Computed values

| Crystal | Symmetry | Theory | Result |
|---|---|---|---|
| BN (boron nitride) | Fmm2, No. 42 | r2SCAN+D4 | lowest Γ-point optical vibrational wavenumber 773 cm⁻¹; highest Γ-point phonon frequency including LO–TO splitting 1624 cm⁻¹; static dielectric constant perpendicular to the layers 2.97 |
| RuLaBa₂O₆ | C2/m, No. 12 | r²SCAN | lowest Γ-point optical vibrational wavenumber 41 cm⁻¹ |